Simulation summary

Task: estimate the MACE-MPA-0 (machine-learned potential) result for TiRhCu<sub>2</sub> (P4/nmm).
Answer: G<sub>H</sub> 36.29 GPa, VRH Young's modulus 100.8 GPa, elastic constant C<sub>11</sub> 178.1 GPa, elastic constant C<sub>12</sub> 172.5 GPa, elastic constant C<sub>13</sub> 101.0 GPa and elastic constant C<sub>33</sub> 259.4 GPa